{"formula": "K2 La1 S1 Sb1 Te3", "sg": "Pm, no. 6", "xc": "r²SCAN", "remark": "doubtful", "harmonic mean of the directional hole effective masses [m_0]": 1.086}
{"formula": "Ce1 K3 O8 V2", "sg": "P3̄m1, no. 164", "xc": "HSE", "computed energy gap [eV]": 2.57}